First-principles data

CsCuMn2S3 (Fmmm)
functional: GGA-PBE
conventional cell volume: 1378 Å³
number of atoms in the cell: 56